PET-OMat-S (machine-learned potential) run on cubic ScAgCuIn in F4̄3m, no. 216, +2% biaxial strain in the (001) plane, other dimensions held finished: lowest ω_opt(Γ) (< 0 if imaginary) = 88.03 cm⁻¹
PBEsol run on CuMnAs in P4/nmm, -1% biaxial strain in the (001) plane (remark: not the ground state) finished: lowest ω_opt(Γ) (< 0 if imaginary) = 67.16 cm⁻¹
PBEsol run on rhombohedral ordered CdSe₀.₂Te₀.₈ in R3m, no. 160, -3% biaxial strain in the (0001) plane finished: lowest ω_opt(Γ) (< 0 if imaginary) = 19.67 cm⁻¹
HSE12s run on cubic IrPdCuGa in F4̄3m, no. 216, at 5 GPa finished: lowest ω_opt(Γ) (< 0 if imaginary) = 163.1 cm⁻¹
r2SCAN run on orthorhombic ordered In₀.₂Al₀.₈Sb in Imm2, no. 44 finished: lowest ω_opt(Γ) (< 0 if imaginary) = 45.31 cm⁻¹, average lattice thermal conductivity at 300 K = 20.28 W/m·K, average κL at 300 K (isotopically pure) = 20.58 W/m·K
MACE-MPA-0 (machine-learned potential) run on tetragonal WRuIr₂ in I4/mmm, no. 139 finished: lowest ω_opt(Γ) (< 0 if imaginary) = 110.2 cm⁻¹
PET-MAD-S 1.6 (machine-learned potential) run on tetragonal AgHg₂InS₄ in I4̄2m, no. 121 finished: lowest ω_opt(Γ) (< 0 if imaginary) = 18.77 cm⁻¹
PBEsol run on tetragonal W₂MoB₂ in P4/mbm, no. 127 finished: lowest ω_opt(Γ) (< 0 if imaginary) = 110.4 cm⁻¹, basal-plane ρe-ph at 300 K = 17.23 uOhm cm, 300 K lattice-scattering resistivity along c = 27.30 uOhm cm, λep = 0.594, conduction-electron mean free path at 300 K = 5.356 nm